DFT results

According to PBEsol+DMFT, Sn2Ni2ScLa [#164] (shear strain of +2.25% between the [11-20] and [0001] directions) has a Sommerfeld coefficient γ of 7.608 mJ/(mol K²).
At the r2SCAN level, Ti7ZrN8 [#225] shows a heat capacity at constant volume (50 K) of 19 J/(mol K), a heat capacity at constant volume (100 K) of 96 J/(mol K), a heat capacity at constant volume (200 K) of 227 J/(mol K), a heat capacity at constant volume (298 K) of 298 J/(mol K), a heat capacity at constant volume (600 K) of 368 J/(mol K) and a heat capacity at constant volume (1000 K) of 387 J/(mol K).